Q: What does r²SCAN with HSE06 band edges give for a zirconium-for-praseodymium substitution (Zr_Pr) in NaPr(SeO₄)₂ (P1̄, No. 2)?
A: The zero phonon line (hole capture at charge -1) is 2.92 eV, the relaxation energy (hole capture at charge -1) is 1.45 eV, the mean phonon energy (hole capture at charge -1) is 50 meV, the lower bound on the Huang Rhys factor (hole capture at charge -1) is 29.2, the classical barrier to nonradiative capture (hole capture at charge -1) is 0.38 eV and the emission peak if radiative (hole capture at charge -1) is 1.48 eV.